N2O3Zr3 [Cmcm], 600 K
functional: r2SCAN meta-GGA
lattice thermal conductivity along the a axis: 7.5 W m⁻¹ K⁻¹
lattice thermal conductivity along the b axis: 5.7 W m⁻¹ K⁻¹
phonon thermal conductivity parallel to c: 8.1 W m⁻¹ K⁻¹